{"formula": "monoclinic TlBi2In3S9", "sg": "P21/m", "xc": "r²SCAN", "total spin moment per formula unit [μB]": 0.00}
{"formula": "cubic GdScF6", "sg": "Fm-3m", "xc": "r²SCAN", "remark": "the magnetic order is undecided", "net moment [μB/formula unit]": 7.00}
{"formula": "tetragonal Tl2PdCl4", "sg": "P4/mmm", "xc": "r²SCAN", "magnetic moment per formula unit [μB]": 0.00}
{"formula": "tetragonal HfCrGa5", "sg": "P4/mmm", "xc": "r²SCAN", "total magnetic moment [μB/formula unit]": 0.00}
{"formula": "orthorhombic In2Al3Sb5", "sg": "Cmc21", "xc": "r2SCAN+rVV10", "magnetic moment per formula unit [μB]": 0.00}
{"formula": "orthorhombic Mn3Co2IrGe6", "sg": "Cmmm", "xc": "WC", "remark": "another spin order may be lower", "magnetic moment [μB per formula unit]": 5.11}
{"formula": "monoclinic VSn2Se6", "sg": "C2/m", "xc": "r2SCAN+D3(BJ)", "remark": "doubtful: the k-mesh, or the interpolation on it, may be too coarse; another spin order may be lower", "total magnetic moment per formula unit [μB]": 1.14}
{"formula": "Li2AuBi2", "sg": "I41/amd", "xc": "r2SCAN+rVV10", "total magnetic moment [μB/formula unit]": 0.00}
{"formula": "Ba2IrNbO6", "sg": "Fm-3m", "xc": "r²SCAN", "net magnetic moment [μB per formula unit]": 0.00}
{"formula": "HfZrO2", "sg": "P321", "xc": "r²SCAN", "total magnetic moment [μB/formula unit]": 0.00}
{"formula": "trigonal KMnScF6", "sg": "P-31c", "xc": "r2SCAN+U", "total spin moment [μB/formula unit]": 5.00}
{"formula": "rhombohedral NiMoO3", "sg": "R3c", "xc": "r2SCAN+U", "net moment per formula unit [μB]": 0.00}
{"formula": "tetragonal Pb2ZrRuO6", "sg": "P4/mmm", "xc": "PBEsol", "remark": "another spin order may be lower", "net magnetic moment per formula unit [μB]": 1.44}
{"formula": "rhombohedral K3Ce3ThSe8", "sg": "R-3m", "xc": "r2SCAN+rVV10", "net magnetic moment [μB/formula unit]": 1.00}
{"formula": "orthorhombic Mn3Cu4As3", "sg": "Cmcm", "xc": "r2SCAN+rVV10", "magnetic moment per formula unit [μB]": 0.00}
{"formula": "tetragonal Ag2CdGeSe4", "sg": "I-4", "xc": "r²SCAN", "total spin moment [μB per formula unit]": 0.00}
{"formula": "RbKPd", "sg": "Pnma", "xc": "PBE", "net magnetic moment [μB per formula unit]": 0.00}
{"formula": "cubic K2NaUCl6", "sg": "Fm-3m", "xc": "PBEsol", "remark": "another spin order may be lower", "net moment [μB per formula unit]": 3.00}
{"formula": "tetragonal Gd2CuO4", "sg": "I4/mmm", "xc": "r²SCAN", "remark": "in its own antiferromagnetic order", "total spin moment [μB/formula unit]": 0.00}
{"formula": "rhombohedral InZrTe2", "sg": "R-3m", "xc": "r2SCAN+rVV10", "magnetic moment per formula unit [μB]": 0.00}
{"formula": "cubic Ru3Si", "sg": "Fm-3m", "xc": "r2SCAN+SOC", "total spin moment [μB per formula unit]": 3.04}
{"formula": "Co9P4", "sg": "Pm-3m", "xc": "r²SCAN", "magnetic moment [μB/formula unit]": 3.04}
{"formula": "orthorhombic Ni3GeS", "sg": "Pmc21", "xc": "r2SCAN+rVV10", "total spin moment per formula unit [μB]": 0.00}
{"formula": "orthorhombic KHg2", "sg": "Fmmm", "xc": "r²SCAN", "total spin moment per formula unit [μB]": 0.00}
{"formula": "monoclinic InAlP2", "sg": "Cm", "xc": "r2SCANh", "magnetic moment [μB/formula unit]": 0.00}
{"formula": "monoclinic Ba7Cu24MgO32", "sg": "Cm", "xc": "r2SCAN+U", "net moment [μB/formula unit]": 0.00}
{"formula": "Heusler Co2FeSn", "sg": "Fm-3m", "xc": "HSE06", "net magnetic moment [μB per formula unit]": 6.01}
{"formula": "tetragonal Ti5Mo4Co", "sg": "P4/mmm", "xc": "AM05", "total spin moment [μB per formula unit]": 0.33}
{"formula": "PtNi2", "sg": "Cmcm", "xc": "r²SCAN", "net magnetic moment [μB/formula unit]": 1.99}
{"formula": "trigonal Ti3VSn2N2", "sg": "P3m1", "xc": "r²SCAN", "net magnetic moment per formula unit [μB]": 0.00}
{"formula": "cubic RbTlF3", "sg": "Fm-3m", "xc": "r²SCAN", "total magnetic moment [μB per formula unit]": 0.00}
{"formula": "rhombohedral Sc2BiSe", "sg": "R-3m", "xc": "r²SCAN", "magnetic moment [μB per formula unit]": 0.00}